Computed values

* Y₂Pd₅Si₂ (P4/mmm), (100) facet, terminated by Pd₃Si₂ over Y₂Pd₂: r²SCAN electron work function 4.88 eV
* C₃H₆N₈O (P2₁/c), P = 1 GPa: r2SCAN+D3(BJ) (remark: without LO-TO splitting) highest phonon wavenumber at q = 0 (without LO–TO splitting) 3433 cm-1
* Sc₄Sb₂GeP (P-3m1): GGA-PBEsol cell volume per atom 21.7 A^3/atom
* Zr₃Zn (I4/mmm): vdW-DF-C09 DOS within ~0.2 eV of E_F 0.685 states/eV per atom, mean magnitude of the group velocity on the Fermi surface 3.390 10⁵ m/s
* EuI₃O₉ (P2₁/c): r2SCAN shifted to the HSE06 gap calculated absorption threshold measured from the band-gap energy 0.03 eV, threshold energy for direct absorption of 10 per micrometer 2.81 eV, 589 nm absorption coefficient due to k-conserving transitions 0.00 per μm, ideal solar conversion efficiency of a 0.5 micron thick PV cell without phonon-assisted absorption 8.5 %
* Cd₃SeSTe (C222₁): revPBE0 calculated energy band gap 2.06 eV
* AgAu (Pmma), superlattice, 1/1 stacking: EAM (force field) modulus of rigidity (Hill average) 33.39 GPa, isotropic Young's modulus in the Voigt–Reuss–Hill (VRH) scheme 92.39 GPa, ν_VRH 0.384, speed of sound (longitudinal, polycrystalline) 3.431 km/s, transverse acoustic velocity v_T in polycrystalline form 1.491 km/s, Debye temperature from elastic wave velocities 195.6 K
* Na₂CaHgSb₂ (Pmc2₁): r²SCAN r²SCAN bandgap excluding SOC 0.28 eV
* Sr2Pd3Ga5 (Ibam): r²SCAN product of resistivity and electron mean free path along the least favourable axis 33.9 ×10⁻¹⁶ Ω m²
* LaYNi₂Al₄ (Amm2): r²SCAN (remark: metallic, and in good metals electrons carry most of the heat) bulk modulus divided by modulus of rigidity 1.68, longitudinal sound velocity 5.60 km/s, S-wave velocity V_S 3.23 km/s, v_m 3.58 km/s, Debye temperature θ_D 401 K, glass limit of κ_lat 0.95 W/m·K
* ordered In₀.₅Al₀.₅Sb (P-4m2), C_{Sb}, at the chemical potential limit most favorable to the defect: r2SCAN+rVV10 with HSE06 band edges defect formation energy with E_F halfway between the VBM and CBM 2.15 eV
* Ca₃Cu₂Ga₄ (C2/m): r²SCAN ε′(633 nm) -5.8, ε_2 at 633 nm 17
* BaSi₂B₂O₈ (Pnma), at 600 kelvin: r²SCAN frequency below which phonons contribute 50% of κ_L in 100 nm grains 73 cm-1, frequency below which phonons contribute 90% of κ_L in 100 nm grains 489 cm-1
* Mg₂Co₃CrS₈ (R-3m): r2SCAN shifted to the HSE06 gap calculated absorption threshold measured from the band-gap energy 0.45 eV, threshold energy for direct absorption of 10 per micrometer 2.66 eV, 589 nm absorption coefficient due to k-conserving transitions 0.00 per μm, ideal solar conversion efficiency of a 0.5 micron thick PV cell without phonon-assisted absorption 12.2 %
* Ca₂ZnSbN (P4/mmm): r²SCAN cell volume per atom 20.0 A^3/atom
* CaZnAsH (Cmc2₁): r²SCAN lattice constant a 4.120 Å, b-axis lattice constant 7.131 Å, cell parameter along the c axis 9.737 Å, D_calc 4.211 g/cc, mean nearest-neighbour (NN) spacing 2.077 Å, mean separation ⟨d⟩ between arsenic and its 3 closest neighbors 2.486 Å
* Li2Mg2(SO4)3 (Pbcn), C on O's site, site 8d at 0.18 0.17 0.74: r2SCAN with HSE06 band edges (remark: further charges may be stable) unpaired electron number in the q = +1 state 1, unpaired electron number in the q = 0 state 0.00, unpaired electron number in the q = -1 state 1, unpaired electron number in the q = -2 state 0.00
* La8RhIn2 (C2/m): r²SCAN electron occupation of the 5s subshell per indium atom 1.1, centre of gravity of the occupied In 5s states with respect to the Fermi energy -5.35 eV, electron occupation of the 5p subshell per indium atom 2.1, centre of gravity of the occupied In 5p states with respect to the Fermi energy -1.36 eV
* Cs₂Li₂NpS₄ (C2/m): r2SCAN+rVV10 shortest Li–S distance 2.41 Å, shortest Np–S distance 2.69 Å, shortest Cs–S distance 3.52 Å
* RbAcSiSe₄ (P2₁/m): r2SCAN+rVV10 ΔE_hull 0.0 meV per atom, E_coh 4.43 eV atom⁻¹, D_calc 5.07 g/cc, formation enthalpy with spin-orbit coupling -1.529 eV atom⁻¹
* MgAl₂Se₄ (I-4): r2SCAN+rVV10 and r2SCAN Fröhlich coupling constant α for electrons 0.705, polaron binding energy for electrons 30 meV, average longitudinal optical (LO) phonon energy 42 meV
* Ba₂Ag₂In (Immm): HSEsol cell volume per atom 30.6 A^3/atom
* In₂BiAs (P-4m2): GGA-PBEsol (remark: without LO-TO splitting) highest phonon wavenumber at q = 0 (without LO–TO splitting) 190 cm-1
* Pd (100) deposited on TiPtSn (100): r2SCAN+rVV10 shortest nearest-neighbor distance across the interface 2.59 Å, interface dipole barrier 0.71 eV
* BaAuF₄ (I4/mcm): r²SCAN rigidity modulus 14.6 GPa, Young's modulus E 40.4 GPa, Poisson ratio (ν) 0.38, D_calc 6.27 g/cc, bulk modulus −V(∂P/∂V) 56.6 GPa, universal anisotropy 0.53
* NiPd₃ (Pnnm): r²SCAN magnetic polarization J 0.42 T, electron spin polarisation at ε_F -67 %
* FeP2O7 (C2/m): r2SCAN+U ⟨q_Bader⟩(Fe) 2.07 e, ⟨q_Bader⟩(P) 3.89 e, ⟨q_Bader⟩(O) -1.41 e
* Ca₂AlO₄ (I4/mmm), Cd_{Al}, site fraction 1/5: LDA DOS within ~0.4 eV of E_F 0.565 states/eV per atom
* La2(SO4)3 (C2/c), (001) surface, ending in half a plane of O over O, from the bulk band edges: HSE06 surface ionization energy 8.52 eV
* defect chalcopyrite HgGa2Se4 (I-4): r2SCAN+rVV10 Hg RMS displacement per axis at 0 K 0.043 Å, Ga RMS displacement per axis at 0 K 0.045 Å, Se RMS displacement per axis at 0 K 0.044 Å
* K2LaCo4Ge4 (I4/mmm): r2SCAN+rVV10 cell volume per atom 19.9 A^3/atom
* Na₃Tm₂InSe₆ (C2/m), V_{Se}, Wyckoff 8j, x = 0.24, y = 0.34, z = 0.73: r2SCAN+rVV10 with HSE06 band edges (remark: further charges may be stable) zero-phonon line for hole capture in charge state 0 1.11 eV, crossing-point barrier for nonradiative multiphonon hole capture by the center in charge state 0 0.00 eV